DFT results

We ran HSE06 + SOC on Ca3Cu2Zn2P4 in P-3m1 and found that its undoped Seebeck coefficient at 600 K in the density-of-states scattering model is 538 uV/K and its undoped Seebeck coefficient at 900 K in the density-of-states scattering model is 396 uV/K.
We ran GGA-PBEsol on Ti₂Co₂SiGe in Pmc2₁ (Pmc21 order with 67% unlike pairs) and found that its near-Fermi-level density of states (DOS, window half-width ≈ 0.4 eV) is 0.768 states/eV per atom and its energy measured from that of the Pmc21 ordering with an unlike-pair fraction of 25% is -0.685 meV per atom.